Computed values

Sr2FeAl3O8 [P21] / r²SCAN / atomic volume 14 A^3/atom
MgNiIr2B [P4/mmm] / r²SCAN / Ni 3d projected DOS at the Fermi level (states/eV per Ni atom) 0.51 / Ir 5d projected DOS at the Fermi level (states/eV per Ir atom) 0.42 / B 2p projected DOS at the Fermi level (states/eV per B atom) 0.042
BiMn2O6 [P-31m] / r²SCAN+U / TCW 68 K
Y2In [P63/mmc] / r²SCAN / Re εr at 633 nm wavelength 0.26 / Im(ε) at 633 nm 15